## Hf3PbO8 in Immm
PET-MAD-S 1.6 (machine-learned potential) results
volume of the unit cell: 309.2 Å³
number of formula units Z: 2

## BaCuSeF in P4/nmm
DFT-r2SCAN results
volume of the unit cell (8 atoms): 163.4 Å³

## tetragonal Al1 Pt6 Ti1 in P4/mmm, #123
EAM (force field) results
unit cell volume: 122.0 Å³
number of formula units Z: 1
volume per atom: 15.25 Å³

## Cu2HgSiS2Se2 in P1
DFT-r2SCAN results
conventional cell volume (8 atoms): 166.5 Å³

## orthorhombic Ag1 Au4 Ge1 in Amm2, #38
DFT-r2SCAN results
conventional cell volume (Z = 2): 211.7 Å³
volume per atom: 17.64 Å³

## rhombohedral Cr1 O6 Os1 Sr2 in R-3, #148
DFT-r2SCAN results
cell volume V (hexagonal axes): 355.8 Å³
number of atoms in the cell: 30

## rhombohedral Ge1 Mn6 Si3 in R3m, #160
PET-OMat-S (machine-learned potential) results
cell volume (hexagonal axes): 391.9 Å³
number of formula units Z: 3

## tetragonal Nb2 W1 in I4/mmm, #139
r2SCAN+SOC results
unit-cell volume (Z = 2): 103.3 Å³
volume per atom: 17.21 Å³